Simulation summary

TiV5Mo4 in P4/mmm / r²SCAN / energy above hull (E_hull): 33 meV atom⁻¹ / E_coh: 5.14 eV atom⁻¹ / Fermi-level density of states: 0.89 per eV per atom / Sommerfeld constant without mass enhancement: 20.9 mJ/(mol K²) / volumetric mass density: 7.85 g/cc
TaPd4Pt in C2/m / r²SCAN / energy above hull (E_hull): 101 meV atom⁻¹ / E_coh: 5.38 eV atom⁻¹ / Fermi-level density of states: 0.71 per eV per atom / Sommerfeld constant without mass enhancement: 9.96 mJ/(mol K²) / volumetric mass density: 14.62 g/cc / heat of formation with spin-orbit effects included: -0.370 eV atom⁻¹